Calculated properties

1. PdLi2As (No. 216): r²SCAN conventional cell volume (Z = 4) 220.5 Å³, volume per atom 13.78 Å³
2. WTe2 (No. 187): r²SCAN+D4 conventional cell volume 85.56 Å³, number of formula units Z 1
3. SrLiSn (P-6m2): HSE06 conventional cell volume 85.21 Å³, number of atoms in the cell 3
4. Li2LaAsI2 (I4/mmm): r²SCAN+rVV10 conventional cell volume (Z = 2) 345.0 Å³